Computed values

Task: estimate the r2SCAN result for AuB2Ir2Sc [No. 65].
Answer: cell volume (12 atoms) 163.4 Å³

Q: What does r2SCAN give for Al3NO6S [No. 160]?
A: The cell volume (hexagonal axes, Z = 3) is 335.6 Å³.

Task: estimate the EAM (force field) result for PdPt7 [No. 225].
Answer: cell volume (32 atoms) 479.5 Å³

Task: estimate the r2SCAN0 result for hafnon (hafnium orthosilicate).
Answer: cell volume 255.4 Å³ and number of formula units Z 4

Q: What does r2SCAN+rVV10 give for O6SbSr2Y [No. 14]?
A: The cell volume (Z = 2) is 278.6 Å³ and the volume per atom is 13.93 Å³.

Task: estimate the HSE06 result for caesium tetrafluoroborate (CsBF4) [No. 129].
Answer: cell volume 213.6 Å³ and number of formula units Z 2

Q: What does r2SCAN give for KCd13 [Fm-3c]?
A: The cell volume (Z = 8) is 2653 Å³.

Task: estimate the HSE06 result for AsPZn [No. 24].
Answer: cell volume 241.8 Å³ and number of atoms in the cell 12

Task: estimate the r2SCAN result for BABF (BaAl(BO3)F2) [No. 176].
Answer: cell volume 193.9 Å³ and number of atoms in the cell 16

Q: What does r2SCAN give for AgFe [No. 123]?
A: The cell volume (2 atoms) is 29.88 Å³ and the volume per atom is 14.94 Å³.

Task: estimate the PBE result for Al4CuMgO8 [No. 216].
Answer: cell volume 545.1 Å³ and number of formula units Z 4

Task: estimate the PET-OMat-S (machine-learned potential) result for Mo8Ti [No. 139].
Answer: cell volume (Z = 2) 284.0 Å³